First-principles data

When LaNi2Ge2 (space group I4/mmm) is calculated with vdW-DF-cx, the conventional cell volume is 170.8 Å³, the number of atoms in the cell is 10 and the volume per atom is 17.08 Å³.